First-principles data

- CuGaPt₆ [Fm-3m]: r2SCAN meta-GGA unscreened plasma energy of free electrons 4.77 eV, lowest plasmon 22.05 eV, plasmonic quality −ε1/ε2 at 633 nm 0.13, sunlight absorbed by an opaque piece 31 %, daylight through a 10 nm film 15 %, mean interband ε2 from 800 to 2500 nm 66
- NbRu₅Ti₆ [Immm]: r2SCAN meta-GGA unscreened plasma energy of free electrons 4.90 eV, least unscreened plasma energy over polarisations 4.49 eV, lowest plasmon 10.88 eV, sunlight absorbed by an opaque piece 39 %, daylight through a 10 nm film 12 %, width of hyperbolic range 0.00 eV
- Ru₆SnTi₅ [Immm]: r2SCAN meta-GGA unscreened plasma energy of free electrons 1.61 eV, least unscreened plasma energy over polarisations 1.38 eV, lowest plasmon 14.85 eV, sunlight absorbed by an opaque piece 43 %, daylight through a 10 nm film 10 %, width of hyperbolic range 0.00 eV
- SrPt2AlSi [I-4m2]: r2SCAN meta-GGA unscreened plasma energy of free electrons 5.66 eV, least unscreened plasma energy over polarisations 3.36 eV, lowest plasmon 15.27 eV, plasmonic quality −ε1/ε2 at 633 nm 1.0, sunlight absorbed by an opaque piece 31 %, daylight through a 10 nm film 33 %
- La₂MgSn₈ [P4/mmm]: r2SCAN meta-GGA unscreened plasma energy of free electrons 5.35 eV, least unscreened plasma energy over polarisations 4.84 eV, lowest plasmon 13.29 eV, plasmonic quality −ε1/ε2 at 633 nm 0.98, sunlight absorbed by an opaque piece 24 %, daylight through a 10 nm film 22 %
- CuAu4Zn2Al [R-3m]: r2SCAN meta-GGA unscreened plasma energy of free electrons 8.72 eV, least unscreened plasma energy over polarisations 8.32 eV, plasmonic quality −ε1/ε2 at 633 nm 0.88, sunlight absorbed by an opaque piece 21 %, daylight through a 10 nm film 27 %, width of hyperbolic range 0.00 eV
- Cu₂RhSc [I4/mmm]: r2SCAN meta-GGA unscreened plasma energy of free electrons 4.01 eV, least unscreened plasma energy over polarisations 3.71 eV, lowest plasmon 8.78 eV, sunlight absorbed by an opaque piece 47 %, daylight through a 10 nm film 23 %, width of hyperbolic range 0.00 eV
- MnFeSi2 [P4/mmm]: r2SCAN meta-GGA unscreened plasma energy of free electrons 5.33 eV, least unscreened plasma energy over polarisations 5.14 eV, sunlight absorbed by an opaque piece 50 %, daylight through a 10 nm film 29 %, width of hyperbolic range 0.00 eV, mean interband ε2 from 800 to 2500 nm 9.9